Simulation summary

crystal  symmetry  theory  remark  result  experiment
rhombohedral HoTlNa2I6  R3  r2SCAN+rVV10  4f levels left out  formation energy relative to the convex hull 32 meV atom⁻¹; mass density 4.90 g/cm³; ΔEf with SOC -1.317 eV per atom  -
tetragonal AgPS3  P42/mnm  r2SCAN+rVV10  -  formation energy relative to the convex hull 21 meV atom⁻¹; energy of cohesion 3.41 eV per atom; mass density 3.35 g/cm³  -
triclinic PbC12N4H10Cl2  P-1  r2SCAN+rVV10  -  formation energy relative to the convex hull 258 meV atom⁻¹; energy of cohesion 4.93 eV per atom; mass density 2.24 g/cm³; ΔEf with SOC -0.063 eV per atom  -
orthorhombic ThBa2O4  Pbam  DFT (r2SCAN)  -  formation energy relative to the convex hull 0.0 meV atom⁻¹; energy of cohesion 6.45 eV per atom; mass density 7.01 g/cm³; ΔEf with SOC -3.400 eV per atom  -
monoclinic ordered Ga0.125Al0.875N  Cm  DFT (r2SCAN)  -  formation energy relative to the convex hull 3 meV atom⁻¹; energy of cohesion 5.65 eV per atom; mass density 3.65 g/cm³  -
cubic NbAu3Te4  P-43m  r2SCAN+rVV10  -  formation energy relative to the convex hull 1 meV atom⁻¹; energy of cohesion 3.77 eV per atom; mass density 8.29 g/cm³; ΔEf with SOC -0.243 eV per atom  -
monoclinic NpCs2Br4Cl2  C2/m  r2SCAN+rVV10  -  formation energy relative to the convex hull 7 meV atom⁻¹; energy of cohesion 3.75 eV per atom; mass density 4.72 g/cm³; ΔEf with SOC -2.082 eV per atom  -
monoclinic VSc2Na2O6  C2/m  r2SCAN+U  -  formation energy relative to the convex hull 81 meV atom⁻¹; mass density 3.49 g/cm³  -
monoclinic FeNaKO3  C2/c  r2SCAN+U  -  formation energy relative to the convex hull 0.0 meV atom⁻¹; mass density 3.40 g/cm³  -
rhombohedral USrO4  R-3m  DFT (r2SCAN)  -  formation energy relative to the convex hull 0.0 meV atom⁻¹; energy of cohesion 6.55 eV per atom; mass density 7.86 g/cm³; ΔEf with SOC -3.485 eV per atom  formation enthalpy = -1990.3 kJ/mol (α, 298.15 K, solution calorimetry)
FrLa2AgS4  Cmcm  r2SCAN+rVV10  -  formation energy relative to the convex hull 0.0 meV atom⁻¹; mass density 5.36 g/cm³; ΔEf with SOC -1.910 eV per atom  -
triclinic CuLi6B4O10  P-1  DFT (r2SCAN)  -  formation energy relative to the convex hull 13 meV atom⁻¹; energy of cohesion 5.50 eV per atom; mass density 2.60 g/cm³  -
NiV2O6  C2/c  r2SCAN+U  -  formation energy relative to the convex hull 1 meV atom⁻¹; mass density 3.61 g/cm³  -
TlAg2(CO3)2  P-1  DFT (r2SCAN)  -  formation energy relative to the convex hull 72 meV atom⁻¹; energy of cohesion 4.59 eV per atom; mass density 5.48 g/cm³; ΔEf with SOC -0.928 eV per atom  -
Ru2Re(NH3)10Cl10  C2/m  r2SCAN+rVV10  -  formation energy relative to the convex hull 36 meV atom⁻¹; energy of cohesion 3.51 eV per atom; mass density 2.63 g/cm³; ΔEf with SOC -0.630 eV per atom  -
monoclinic YSe2Cl2  C2/m  r2SCAN+rVV10  -  formation energy relative to the convex hull 78 meV atom⁻¹; energy of cohesion 4.21 eV per atom; mass density 3.54 g/cm³  -
tetragonal Ca3Rb4H10  I4/mmm  DFT (r2SCAN)  -  formation energy relative to the convex hull 7 meV atom⁻¹; energy of cohesion 2.39 eV per atom; mass density 2.36 g/cm³  -
orthorhombic NH4B3H8  Cmcm  r2SCAN+rVV10  -  formation energy relative to the convex hull 58 meV atom⁻¹; energy of cohesion 3.40 eV per atom; mass density 0.84 g/cm³  -
Fr2TlEuF6  Fm-3m  DFT (r2SCAN)  -  formation energy relative to the convex hull 0.0 meV atom⁻¹; mass density 6.51 g/cm³; ΔEf with SOC -3.097 eV per atom  -
monoclinic C14H8Br2  C2/c  r2SCAN+rVV10  -  formation energy relative to the convex hull 164 meV atom⁻¹; energy of cohesion 5.36 eV per atom; mass density 2.12 g/cm³  -
orthorhombic CoPO4  Pca21  r2SCAN+U  -  formation energy relative to the convex hull 71 meV atom⁻¹; mass density 2.80 g/cm³  -
NaTl2Sc3F12  R-3m  DFT (r2SCAN)  -  formation energy relative to the convex hull 47 meV atom⁻¹; energy of cohesion 5.13 eV per atom; mass density 4.21 g/cm³; ΔEf with SOC -3.564 eV per atom  -
orthorhombic InPbBr2Cl  Cmcm  r2SCAN+rVV10  -  formation energy relative to the convex hull 39 meV atom⁻¹; energy of cohesion 3.03 eV per atom; mass density 5.30 g/cm³; ΔEf with SOC -0.962 eV per atom  -
monoclinic Sn2AgBrCl4  C2/m  r2SCAN+rVV10  -  formation energy relative to the convex hull 32 meV atom⁻¹; energy of cohesion 3.09 eV per atom; mass density 4.75 g/cm³; ΔEf with SOC -0.981 eV per atom  -
monoclinic K3NpO6  P21/c  DFT (r2SCAN)  -  formation energy relative to the convex hull 40 meV atom⁻¹; energy of cohesion 4.54 eV per atom; mass density 4.40 g/cm³; ΔEf with SOC -2.182 eV per atom  -
monoclinic ordered In0.5Ga0.5F2  C2/c  DFT (r2SCAN)  -  formation energy relative to the convex hull 0.0 meV atom⁻¹; energy of cohesion 4.02 eV per atom; mass density 5.07 g/cm³  -
rhombohedral Be2PbK2F8  R-3m  DFT (r2SCAN)  -  formation energy relative to the convex hull 0.0 meV atom⁻¹; energy of cohesion 4.69 eV per atom; mass density 4.39 g/cm³; ΔEf with SOC -3.184 eV per atom  density = 4.29 g/cm³ (palmierite type, X-ray diffraction)
rhombohedral YCaAsSe  R3m  r2SCAN+rVV10  -  formation energy relative to the convex hull 79 meV atom⁻¹; energy of cohesion 5.08 eV per atom; mass density 4.63 g/cm³  -
Bi2Pd2O7  Fd-3m  DFT (r2SCAN)  -  formation energy relative to the convex hull 27 meV atom⁻¹; energy of cohesion 3.84 eV per atom; mass density 8.81 g/cm³; ΔEf with SOC -0.782 eV per atom  -
Rb3AsF6  R3  DFT (r2SCAN)  -  formation energy relative to the convex hull 61 meV atom⁻¹; energy of cohesion 3.70 eV per atom; mass density 3.77 g/cm³  -
triclinic Sc2S3  P-1  DFT (r2SCAN)  -  formation energy relative to the convex hull 12 meV atom⁻¹; energy of cohesion 5.57 eV per atom; mass density 2.88 g/cm³  Sc2S3 (Fddd): cohesive energy = 5.71 eV per atom (heats of formation); Sc2S3 (orthorhombic, Fddd): density = 2.91 g/cm³ (298 K)
Tl3Pr2DyTe6  C2/m  r2SCAN+rVV10  4f levels left out  formation energy relative to the convex hull 3 meV atom⁻¹; mass density 7.10 g/cm³; ΔEf with SOC -1.207 eV per atom  -